vdW-DF2 run on orthorhombic La2Ni2AsSb [Amm2, orthorhombic] finished: conventional cell volume = 292.1 Å³, number of formula units Z = 2, volume per atom = 24.34 Å³
PET-OMat-S+D3(BJ) (machine-learned potential) run on HfTiZr2S2Se6 [P1] finished: conventional cell volume = 274.3 Å³, number of atoms in the cell = 12
r2SCAN+rVV10 run on monoclinic NiTi2Te5 [Pm, monoclinic] finished: conventional cell volume (64 atoms) = 1637 Å³
r2SCAN run on trigonal Cs4K2Pd3C6 [P31m, trigonal] finished: conventional cell volume = 416.2 Å³, number of formula units Z = 1, volume per atom = 27.75 Å³
r2SCAN run on tetragonal MoCo4Ni15 [P4/mmm, tetragonal] finished: conventional cell volume = 217.2 Å³, number of formula units Z = 1
PBE run on orthorhombic In4AlGaAs6 [C222, orthorhombic] finished: conventional cell volume = 660.8 Å³, number of atoms in the cell = 24
SevenNet-0 (machine-learned potential) run on cubic ordered CsI0.5Br0.5 [Fm-3m, cubic] finished: conventional cell volume = 758.2 Å³, number of atoms in the cell = 16
PBE run on rhombohedral LiSbTe2 [R3m, rhombohedral] finished: conventional cell volume (hexagonal axes) = 443.2 Å³, number of formula units Z = 3